DFT results

Task: estimate the r²SCAN+U shifted to the HSE06 gap result for MgCrP2O7 in P-1.
Answer: RI (long-wavelength limit) 1.63, electronic dielectric constant 2.66, real part of the complex refractive index at 589 nm 1.65, optical birefringence (λ → ∞) 0.030, optical birefringence at 589 nm 0.031 and Abbe number 67

Q: What does r²SCAN shifted to the HSE06 gap give for CsVO2(NO3)2 in P212121?
A: The RI (long-wavelength limit) is 1.72, the electronic dielectric constant is 2.97, the real part of the complex refractive index at 589 nm is 1.77, the optical birefringence (λ → ∞) is 0.090, the optical birefringence at 589 nm is 0.069 and the Abbe number is 20.

Q: What does r²SCAN+U shifted to the HSE06 gap give for ZnVF6 in P-1, #2?
A: The RI (long-wavelength limit) is 1.61, the electronic dielectric constant is 2.61, the real part of the complex refractive index at 589 nm is 1.64, the optical birefringence (λ → ∞) is 0.036, the optical birefringence at 589 nm is 0.039 and the Abbe number is 33.

Task: estimate the r²SCAN+U+rVV10 shifted to the HSE06 gap result for CuCoBrCl3 in P1, #1.
Answer: RI (long-wavelength limit) 1.92, electronic dielectric constant 3.68, real part of the complex refractive index at 589 nm 2.14, optical birefringence (λ → ∞) 0.177, optical birefringence at 589 nm 0.248 and optical absorption edge at 1 μm⁻¹ (direct transitions only) 2.23 eV

Q: What does r²SCAN+rVV10 shifted to the HSE06 gap give for silicon diselenide in P21/c, #14?
A: The RI (long-wavelength limit) is 2.38, the electronic dielectric constant is 5.68, the real part of the complex refractive index at 589 nm is 2.51, the optical birefringence (λ → ∞) is 0.169, the optical birefringence at 589 nm is 0.204 and the Abbe number is 15.

Q: What does r²SCAN+U shifted to the HSE06 gap give for MnGaBr2F in P4/mmm, #123?
A: The RI (long-wavelength limit) is 2.13, the electronic dielectric constant is 4.52, the real part of the complex refractive index at 589 nm is 2.24, the optical birefringence (λ → ∞) is 0.089, the optical birefringence at 589 nm is 0.091 and the optical absorption edge at 1 μm⁻¹ (direct transitions only) is 3.20 eV.

Q: What does r²SCAN shifted to the HSE06 gap give for Mg2SnS4 in Pnma?
A: The RI (long-wavelength limit) is 2.28, the electronic dielectric constant is 5.21, the real part of the complex refractive index at 589 nm is 2.39, the optical birefringence (λ → ∞) is 0.152, the optical birefringence at 589 nm is 0.181 and the Abbe number is 15.

Q: What does r²SCAN shifted to the HSE06 gap give for Sr2ZnNpO6 in C2/m, #12?
A: The RI (long-wavelength limit) is 2.08, the electronic dielectric constant is 4.31, the real part of the complex refractive index at 589 nm is 2.13, the optical birefringence (λ → ∞) is 0.027, the optical birefringence at 589 nm is 0.029 and the Abbe number is 25.

Q: What does r²SCAN+rVV10 shifted to the HSE06 gap give for Rb2ThBr5Cl in I4mm?
A: The RI (long-wavelength limit) is 1.78, the electronic dielectric constant is 3.17, the real part of the complex refractive index at 589 nm is 1.82, the optical birefringence (λ → ∞) is 0.013, the optical birefringence at 589 nm is 0.015 and the Abbe number is 31.

Q: What does r²SCAN+U shifted to the HSE06 gap give for CrSn(PO4)2 in P21/m, #11?
A: The RI (long-wavelength limit) is 1.73, the electronic dielectric constant is 2.98, the real part of the complex refractive index at 589 nm is 1.78, the optical birefringence (λ → ∞) is 0.018, the optical birefringence at 589 nm is 0.081 and the optical absorption edge at 1 μm⁻¹ (direct transitions only) is 2.35 eV.

Task: estimate the r²SCAN shifted to the HSE06 gap + spin-orbit coupling result for Rb2IF in P4/nmm, #129.
Answer: RI (long-wavelength limit) 1.64, electronic dielectric constant 2.68, real part of the complex refractive index at 589 nm 1.66, optical birefringence (λ → ∞) 0.013, optical birefringence at 589 nm 0.015 and Abbe number 32

As measured, Ni(OH)2 (theophrastite, P-3m1) has a refractive index of 1.759 (at 589 nm, in the basal plane, approximate).
Q: What does r²SCAN+U shifted to the HSE06 gap give for nickel(II) hydroxide in Cm, #8?
A: The RI (long-wavelength limit) is 1.78, the electronic dielectric constant is 3.16, the real part of the complex refractive index at 589 nm is 1.80, the optical birefringence (λ → ∞) is 0.022, the optical birefringence at 589 nm is 0.024 and the Abbe number is 44.

Q: What does r²SCAN shifted to the HSE06 gap give for RbNaYF5 in C2/c, #15?
A: The RI (long-wavelength limit) is 1.37, the electronic dielectric constant is 1.87, the real part of the complex refractive index at 589 nm is 1.37, the optical birefringence (λ → ∞) is 0.015, the optical birefringence at 589 nm is 0.016 and the Abbe number is 92.

Task: estimate the r²SCAN+rVV10 shifted to the HSE06 gap result for Na2InAsTe4 in P2/m, #10.
Answer: RI (long-wavelength limit) 3.65, electronic dielectric constant 13.4, real part of the complex refractive index at 589 nm 4.76, optical birefringence (λ → ∞) 0.572, optical birefringence at 589 nm 0.985 and optical absorption edge at 1 μm⁻¹ (direct transitions only) 1.49 eV

Task: estimate the r²SCAN shifted to the HSE06 gap result for DyMoO4Br in P-1, #2.
Answer: RI (long-wavelength limit) 2.02, electronic dielectric constant 4.09, real part of the complex refractive index at 589 nm 2.08, optical birefringence (λ → ∞) 0.129, optical birefringence at 589 nm 0.143 and Abbe number 24

Task: estimate the r²SCAN+rVV10 shifted to the HSE06 gap result for CoPaTe2 in P1, #1.
Answer: RI (long-wavelength limit) 3.83, electronic dielectric constant 14.7, real part of the complex refractive index at 589 nm 4.40, optical birefringence (λ → ∞) 0.518, optical birefringence at 589 nm 0.784 and optical absorption edge at 1 μm⁻¹ (direct transitions only) 1.22 eV